Calculated properties

Within r²SCAN, cubic Cs2KCrF6 (Fm-3m) is found to have a unit cell volume of 726.3 Å³ and a number of atoms in the cell of 40.
Ca2AgCd3As4 (P-3m1) was studied in r²SCAN, where its unit cell volume equals 473.8 Å³ and its number of formula units Z equals 2.
Within r²SCAN, tetragonal SrRuP (P4/nmm) is found to have a unit-cell volume of 146.8 Å³ and a number of formula units Z of 2.
tetragonal MgBe2N2 (I4/mmm) was studied in r2SCAN+rVV10, where its unit cell volume (Z = 2) equals 106.4 Å³ and its volume per atom equals 10.64 Å³.
Within HSE12s, cubic CrSi (chromium monosilicide) (P213) is found to have a cell volume V (8 atoms) of 92.71 Å³.
cubic antiperovskite Ca3PN was studied in HSE06, where its unit-cell volume (5 atoms) equals 103.9 Å³.
Within LDA, rock-salt zinc(II) oxide is found to have a volume of the conventional unit cell of 74.01 Å³ and a number of formula units Z of 4.
elpasolite Cs2NaScF6 was studied in PET-OMat-S (machine-learned potential), where its unit cell volume equals 724.5 Å³ and its number of formula units Z equals 4.
tetragonal TiNb2Au (P4/mmm) was studied in r²SCAN, where its cell volume V equals 69.16 Å³ and its number of formula units Z equals 1.
Ca6PbBiO2 (Fm-3m) was studied in r²SCAN, where its unit cell volume equals 906.4 Å³ and its number of formula units Z equals 4.
Within RPBE, tetragonal LaNbO4 (lanthanum niobate) (P-4m2) is found to have a unit-cell volume of 79.27 Å³ and a number of formula units Z of 1.
tetragonal TiNbAl2 (P4/mmm) was studied in PET-OMat-S (machine-learned potential), where its unit cell volume equals 65.96 Å³ and its number of atoms in the cell equals 4.
Within PET-MAD-S 1.6 (machine-learned potential), Y2ScGaN (P4/mmm) is found to have a cell volume of 99.65 Å³ and a number of atoms in the cell of 5.
Within r²SCAN, cubic HfZr3N4 (Pm-3m) is found to have a conventional cell volume (8 atoms) of 95.44 Å³ and a volume per atom of 11.93 Å³.
Within r²SCAN, hexagonal Zr4SiC3 (P63/mmc) is found to have a unit cell volume of 234.9 Å³ and a number of formula units Z of 2.
Within r2SCAN+rVV10, monoclinic K2Cu(SO4)2·2H2O (P21/c) is found to have a unit cell volume (Z = 2) of 435.1 Å³.
Within r²SCAN, monoclinic Sc6BiAs2P3 (C2/m) is found to have a unit cell volume (24 atoms) of 495.1 Å³ and a volume per atom of 20.63 Å³.
Within HSE06, orthorhombic Hf2PdSi2 (Immm) is found to have a unit cell volume of 165.3 Å³ and a number of atoms in the cell of 10.
tetragonal Ba2CuSnO5 (P4/mmm) was studied in r2SCAN+rVV10, where its unit cell volume equals 131.7 Å³, its number of atoms in the cell equals 9 and its volume per atom equals 14.63 Å³.
rhombohedral GaAl3N4 (R-3m) was studied in PBEsol, where its unit cell volume (hexagonal axes) equals 205.5 Å³ and its number of formula units Z equals 3.
WNbS4 (P-6m2) was studied in LDA, where its volume of the conventional unit cell (6 atoms) equals 105.6 Å³.
rhombohedral GeSe2 (germanium diselenide) (R-3m) was studied in rVV10, where its volume of the conventional unit cell (hexagonal axes) equals 210.9 Å³ and its number of atoms in the cell equals 9.
Within HSE06, triclinic Ca16N8BrF7 (P-1) is found to have a unit cell volume (Z = 1) of 521.6 Å³.
monoclinic Mg2AgZnHg2 (C2/m) was studied in PET-MAD-S 1.6 (machine-learned potential), where its unit cell volume equals 237.3 Å³ and its number of formula units Z equals 2.